Crystal  Symmetry  System  Functional  Remark  Result
orthorhombic Fe₃O₄  Cmcm  u: 6.2, double counting: following, bands: pbesol, kelvin: 600  PBEsol+DMFT at 600 K with U = 6.2 eV, paramagnetic  probably too wide  band gap of the paramagnetic state from DMFT 3.18 eV
Ti3Mn2  I4/mmm  u: 5.4, double counting: fixed, bands: r2scan, kelvin: 600  r²SCAN+DMFT at 600 K with U = 5.4 eV and a fixed double counting, paramagnetic  -  band gap of the paramagnetic state from DMFT 0.0 eV; DMFT quasiparticle mass enhancement m*/m_b 1.25; coefficient of the T-linear electronic heat capacity per formula unit in DMFT 15.4 mJ/(mol K²); largest long-lived local moment along one axis in paramagnetic DMFT 0.19 μ_B; largest instantaneous local magnetic moment along one axis from DMFT 1.77 μ_B
tetragonal ScV₂Pd₄Sb₄  I-42m  double counting: fixed, bands: pbesol, kelvin: 600  PBEsol+DMFT at 600 K with a fixed double counting, paramagnetic  -  band gap of the paramagnetic state from DMFT 0.0 eV; DMFT quasiparticle mass enhancement m*/m_b 2.12; coefficient of the T-linear electronic heat capacity per formula unit in DMFT 58.2 mJ/(mol K²); largest long-lived local moment along one axis in paramagnetic DMFT 1.29 μ_B; largest instantaneous local magnetic moment along one axis from DMFT 2.35 μ_B
tetragonal Mo₂FeB₂  P4/mbm  double counting: fixed, bands: r2scan, kelvin: 600  r²SCAN+DMFT at 600 K with a fixed double counting, paramagnetic  -  band gap of the paramagnetic state from DMFT 0.0 eV; largest long-lived local moment along one axis in paramagnetic DMFT 1.52 μ_B; largest instantaneous local magnetic moment along one axis from DMFT 2.16 μ_B